formula & space group & method & result \\
\hline
InGaP (In fraction 0.1875)/AlGaP (Al fraction 0.5) interface, pseudomorphic on Al$_{0.5}$Ga$_{0.5}$P(001) & - & HSE06 + SOC & CBO (Al$_{0.5}$Ga$_{0.5}$P relative to In$_{0.1875}$Ga$_{0.8125}$P) -0.248 eV; VBO (In$_{0.1875}$Ga$_{0.8125}$P relative to Al$_{0.5}$Ga$_{0.5}$P) 0.380 eV; calculated bandgap of In$_{0.1875}$Ga$_{0.8125}$P 2.101 eV; calculated bandgap of Al$_{0.5}$Ga$_{0.5}$P 2.233 eV \\
NaNpSeS & R3m & r2SCAN+rVV10 shifted to the HSE06 gap & calculated onset–gap separation (E$_{onset}$ − E$_{gap}$) 0.09 eV; lowest photon energy with direct absorption coefficient α$_{dir}$ ≥ 10 μm⁻¹ 1.68 eV; ideal solar cell efficiency for a 0.5 μm thick absorber with direct absorption only 28.1 % \\